Computed values

PBE predicts that monoclinic GeCO4 (space group Cc, No. 9) has a volume of the conventional unit cell (Z = 4) of 305.5 Å³ and a volume per atom of 12.73 Å³. r²SCAN+rVV10 predicts that orthorhombic SrCuO2 (space group Cmcm, No. 63) has a volume of the conventional unit cell (16 atoms) of 224.8 Å³ and a volume per atom of 14.05 Å³. r2SCAN gives cubic ScAl3N4 (space group P-43m, No. 215) a volume of the conventional unit cell of 91.07 Å³ and a number of formula units Z of 1. HSE06 predicts that tetragonal BaAg2GaGe (space group I4mm, No. 107) has a volume of the conventional unit cell of 235.0 Å³ and a number of formula units Z of 2. SevenNet-0 (machine-learned potential) predicts that tetragonal ScTiRu6B (space group P4/nmm, No. 129) has a volume of the conventional unit cell of 255.2 Å³ and a number of formula units Z of 2. r²SCAN+U gives Fe2GeO4 (space group Fd-3m) a volume of the conventional unit cell of 600.3 Å³ and a number of atoms in the cell of 56. PET-OMAD-S (machine-learned potential) gives monoclinic Ga6PNAs4 (space group Cm, No. 8) a volume of the conventional unit cell (24 atoms) of 481.4 Å³. r2SCAN gives rhombohedral RhTi4N3 (space group R-3m, No. 166) a volume of the conventional unit cell (hexagonal axes, 24 atoms) of 261.8 Å³. MACE-MPA-0 (machine-learned potential) gives rhombohedral Mg3Zn2Se5 (space group R-3m, No. 166) a volume of the conventional unit cell (hexagonal axes) of 606.1 Å³ and a number of atoms in the cell of 30. rSCAN gives cubic Na2Zn3Te4 (space group P-43m, No. 215) a volume of the conventional unit cell of 270.4 Å³ and a number of atoms in the cell of 9. PBEsol gives cubic Y4P3Bi (space group Pm-3m, No. 221) a volume of the conventional unit cell (8 atoms) of 192.8 Å³ and a volume per atom of 24.10 Å³. rev-vdW-DF2 predicts that hexagonal WSbBr (space group P-6m2, No. 187) has a volume of the conventional unit cell of 133.1 Å³ and a number of atoms in the cell of 6. HSE06 predicts that GeSe2 (space group P41212) has a volume of the conventional unit cell (Z = 4) of 339.7 Å³ and a volume per atom of 28.31 Å³. CHGNet 0.3.0 (machine-learned potential) gives HfGeO4 (space group I-4m2) a volume of the conventional unit cell of 151.3 Å³ and a number of atoms in the cell of 12. SevenNet-0 (machine-learned potential) gives monoclinic PtNi7Ge7Si (space group Cm, No. 8) a volume of the conventional unit cell (32 atoms) of 442.9 Å³ and a volume per atom of 13.84 Å³. r2SCAN predicts that orthorhombic Cs3LiSn4 (space group Cmc21, No. 36) has a volume of the conventional unit cell of 1468 Å³ and a number of formula units Z of 4.